Calculated properties

We ran r2SCAN+rVV10 on Zn3Ag2SiAs4 (Pmma) and found that its conventional cell volume is 1606 Å³ and its number of formula units Z is 8.
We ran r2SCAN+U on MnRbCl2F (P4/mmm) and found that its conventional cell volume is 111.9 Å³, its number of atoms in the cell is 5 and its volume per atom is 22.38 Å³.
When Zr2WCr3 (R-3m) is calculated with r²SCAN, the conventional cell volume (hexagonal axes, Z = 3) is 284.9 Å³.
We ran r²SCAN on intermetallic MgMnPt2 (I4/mmm) and found that its conventional cell volume (8 atoms) is 121.1 Å³.
We ran r2SCAN+rVV10 on Hf4CsON5 (R-3m) and found that its conventional cell volume (hexagonal axes, Z = 6) is 1078 Å³.
We ran HSE06+D3 on BiSiSe3 (P-31m) and found that its conventional cell volume is 257.8 Å³ and its number of formula units Z is 2.
When SrCaBiCmO6 (P-1) is calculated with r²SCAN, the conventional cell volume is 297.8 Å³, the number of atoms in the cell is 20 and the volume per atom is 14.89 Å³.
We ran r²SCAN on potassium peroxodicarbonate (C2) and found that its conventional cell volume is 312.6 Å³ and its number of atoms in the cell is 20.